Simulation summary

crystal, space group, functional, unit cell volume [Å³], number of atoms in the cell
C5Nb5Ta, Cm, PET-OMat-S (machine-learned potential), 272.4, 22